First-principles data

We ran r²SCAN on PdTeS (C2/m) and found that its B_0 is 48 GPa. We ran r2SCAN+rVV10 on the 237Np nuclear gamma resonance (NGR) spectrum of Cs₂PbNp₂Se₆ (C2/m) and found that its Np Mössbauer shift δ (w.r.t. NpAl₂) is 1 mm/s. When Fm3̄m BaSe(100) on an I4/mmm BaO₂(110) substrate, coincidence cell 2 is calculated with r2SCAN+rVV10 with HSE06 band edges, the VBO (BaSe relative to BaO₂) is 0.935 eV and the CBO (BaSe relative to BaO₂) is -0.255 eV. We ran GFN1-xTB (tight binding) on h-BN (P63/mmc) and found that its lowest ω_opt(Γ) (< 0 if imaginary) is 11.11 cm⁻¹. We ran r²SCAN on CuReF₆ (P1̄) and found that its number of electrons in occupied 3d states per Cu atom is 9.3, its occupied Cu 3d band center relative to the valence band maximum is -2.09 eV, its number of electrons in occupied 5d states per Re atom is 4.3, its occupied Re 5d band center relative to the valence band maximum is -3.82 eV, its number of electrons in occupied 2p states per F atom is 5.6 and its occupied F 2p band center relative to the valence band maximum is -5.53 eV. We ran r²SCAN on Y₈Pd₂Cu (C2/m) and found that its orbital-resolved DOS at E_F for Y 4d (eV⁻¹ per Y atom) is 1.03, its orbital-resolved DOS at E_F for Pd 4d (eV⁻¹ per Pd atom) is 0.17 and its orbital-resolved DOS at E_F for Cu 3d (eV⁻¹ per Cu atom) is 0.18. We ran r2SCAN+rVV10 on the (110) surface of Hf5Ru4Ni (P4/mmm) (4.5 Å film) and found that its work function Φ is 4.16 eV. We ran r2SCAN+SOC on Rh2NiSb (Pmmn) and found that its orbital magnetic moment of nickel with spins along the a axis is 0.051 μ_B and its m_L(Ni) with spins along the c direction is 0.051 μ_B. When Re5Co2P12 (Pnnm) is calculated with r²SCAN, the bare plasma frequency ω_pl is 1.12 eV, the RMS Fermi velocity is 1.61 ×10⁵ m/s, the ρ_0λ product is 68.2 ×10⁻¹⁶ Ω m², the minimum plasma frequency is 0.86 eV, the highest plasma frequency ω_p in any direction is 1.41 eV and the ρ_0λ along the best axis is 42.8 ×10⁻¹⁶ Ω m². We ran r²SCAN on Ag2Zn9In (R-3m) and found that its rigidity modulus is 16.9 GPa, its E-modulus is 47.5 GPa, its Poisson's ratio σ is 0.41, its calculated density is 8.05 g/cm^3, its bulk modulus −V(∂P/∂V) is 84.0 GPa and its A^U is 1.2. We ran r²SCAN on Sr₆SnO₈ (Fm3̄m) and found that its volume per atom is 17.4 Å3/atom. We ran HSE on YSc(BO₃)₂ (R3̄) and found that its calculated direct band gap is 6.61 eV.